LiZnBN<sub>2</sub> (I-4m2, no. 119) by r2SCAN → unit cell volume 119.9 Å³, number of atoms in the cell 10
C<sub>16</sub>H<sub>28</sub>N<sub>2</sub>O<sub>2</sub>Hg (C2, no. 5) by HSE06+D3 → volume of the conventional unit cell 1731 Å³, number of formula units Z 4
PtS (Fm-3m) by r2SCAN → volume of the unit cell (8 atoms) 126.5 Å³
Mg2PbP2 (P-4m2) by MACE-MPA-0 (machine-learned potential) → unit-cell volume (5 atoms) 110.3 Å³
zinc-blende GaP (F-43m, no. 216) by LDA → cell volume 159.0 Å³, number of atoms in the cell 8
Pd3Pt (P-6m2) by r2SCAN → cell volume V 60.28 Å³, number of formula units Z 1, volume per atom 15.07 Å³
Cd<sub>5</sub>OSe<sub>4</sub> (I-4m2, no. 119) by r2SCAN+D3(BJ) → unit cell volume (Z = 2) 503.2 Å³
Hf<sub>2</sub>Nb<sub>2</sub>CN<sub>2</sub> (Imm2, no. 44) by r2SCAN → volume of the unit cell (Z = 2) 179.9 Å³
Cu<sub>2</sub>PbO<sub>2</sub> (C2/c, no. 15) by LDA → cell volume 280.7 Å³, number of formula units Z 4
CsSb<sub>2</sub> (Fd-3m, no. 227) by PBEsol → unit cell volume 807.1 Å³, number of atoms in the cell 24
Ca10Ge16B6O51 (Pba2) by vdW-DF3-opt2 → unit-cell volume (Z = 2) 1896 Å³
ScGe<sub>2</sub>SbS<sub>5</sub> (P3m1, no. 156) by rVV10 → volume of the unit cell 199.8 Å³, number of formula units Z 1
ScZr<sub>6</sub>Sn<sub>2</sub>N<sub>6</sub> (R-3m, no. 166) by r2SCAN → volume of the unit cell (hexagonal axes, 45 atoms) 642.1 Å³, volume per atom 14.27 Å³
triclinic Ga2MgSeSTe2 (P1) by BEEF-vdW → unit cell volume 205.0 Å³, number of formula units Z 1, volume per atom 29.29 Å³
Nb<sub>2</sub>AlC MAX phase (P6<sub>3</sub>/mmc, no. 194) by PET-OMAD-S (machine-learned potential) → volume of the conventional unit cell (8 atoms) 114.7 Å³, volume per atom 14.34 Å³
Cd<sub>3</sub>ZnSe<sub>4</sub> (R3m, no. 160) by r2SCAN → cell volume (hexagonal axes, 24 atoms) 654.5 Å³, volume per atom 27.27 Å³
Sc3CPb (Pm-3m) by PBEsol → unit cell volume (5 atoms) 91.71 Å³
Si<sub>3</sub>C<sub>2</sub>Ge (P3m1, no. 156) by GFN1-xTB (tight binding) → unit cell volume (12 atoms) 184.2 Å³, volume per atom 15.35 Å³
CaAgP (P6<sub>3</sub>/mmc, no. 194) by r2SCAN → unit cell volume (6 atoms) 125.3 Å³
TiPdGe (F-43m) by LDA → unit cell volume 198.3 Å³, number of atoms in the cell 12
CsLaS<sub>2</sub> (R-3m, no. 166) by PBEsol → unit cell volume (hexagonal axes) 378.8 Å³, number of atoms in the cell 12, volume per atom 31.56 Å³
Pb<sub>4</sub>MgSe<sub>2</sub>Te<sub>3</sub> (R3m, no. 160) by HSE06 → cell volume V (hexagonal axes) 920.2 Å³, number of formula units Z 3
Nb<sub>2</sub>TlC (R-3m, no. 166) by r2SCAN → cell volume (hexagonal axes, Z = 6) 399.6 Å³
NaYO<sub>2</sub> (P6<sub>3</sub>/mmc, no. 194) by HSE06 → unit cell volume (8 atoms) 112.1 Å³, volume per atom 14.02 Å³